First-principles data

We ran r²SCAN+rVV10 on orthorhombic YFe$_{2}$SiC (Cmcm) and found that its formation enthalpy is -0.46 eV per atom. We ran r²SCAN on Ti5IrGa2 (I4/mmm) and found that its formation enthalpy is -0.54 eV per atom.